Calculated properties

(GdxLa1−x)2CuO4 (x = 0.125) (I4/mmm), random alloy / r²SCAN / mean nearest-neighbor Gd–O bond distance 2.28 Å / mean nearest-neighbor La–O bond distance 2.37 Å
HfxZr1−xC (x = 0.233) (Fm-3m), random alloy / r²SCAN / mean nearest-neighbor Hf–C bond distance 2.34 Å / mean nearest-neighbor Zr–C bond distance 2.35 Å
ZnxCd1−xTiO3 (x = 0.5) (R-3), random alloy / r²SCAN / mean nearest-neighbor Zn–O bond distance 2.17 Å / mean nearest-neighbor Cd–O bond distance 2.29 Å
AlP1−xAsx (x = 0.631) (F-43m), random alloy / r²SCAN / mean nearest-neighbor Al–P bond distance 2.39 Å / mean nearest-neighbor Al–As bond distance 2.45 Å
Ir1−xRhx (x = 0.508) (Fm-3m), random alloy / r²SCAN / average first-neighbour Ir–Ir interatomic distance 2.70 Å / mean nearest-neighbor Ir–Rh bond distance 2.70 Å / average first-neighbour Rh–Rh interatomic distance 2.70 Å
Sr(InxY1−x)2O4 (x = 0.625) (Pnma), random alloy / r²SCAN / mean nearest-neighbor In–O bond distance 2.22 Å / mean nearest-neighbor Y–O bond distance 2.27 Å
CuGa(S1−xSex)2 (x = 0.104) (I-42d), random alloy / r²SCAN / mean nearest-neighbor Cu–S bond distance 2.29 Å / mean nearest-neighbor Cu–Se bond distance 2.42 Å / mean nearest-neighbor Ga–S bond distance 2.30 Å / mean nearest-neighbor Ga–Se bond distance 2.39 Å
Bi4Te2.25Se0.75 (R-3m), random alloy / r2SCAN+rVV10 / mean nearest-neighbor Bi–Te bond distance 3.16 Å / mean nearest-neighbor Bi–Se bond distance 3.02 Å
ScxTi1−xPd2In (x = 0.75) (Fm-3m), random alloy / r²SCAN / mean nearest-neighbor Sc–Pd bond distance 2.84 Å / mean nearest-neighbor Ti–Pd bond distance 2.75 Å
GeS1−xSex (x = 0.625) (Pnma), random alloy / r2SCAN+rVV10 / mean nearest-neighbor Ge–S bond distance 2.43 Å / mean nearest-neighbor Ge–Se bond distance 2.56 Å
(NixMg1−x)2GeO4 (x = 0.875) (Fd-3m), random alloy / r2SCAN+U / mean nearest-neighbor Ni–O bond distance 2.06 Å / mean nearest-neighbor Mg–O bond distance 2.06 Å
TixCr1−xRh3 (x = 0.25) (Pm-3m), random alloy / r²SCAN / mean nearest-neighbor Ti–Rh bond distance 2.69 Å / mean nearest-neighbor Cr–Rh bond distance 2.68 Å